{"compound": "ferrous sulphite", "space_group": "R-3, no. 148", "method": "r²SCAN+U", "total moment μ_tot [μB per formula unit]": 0.00}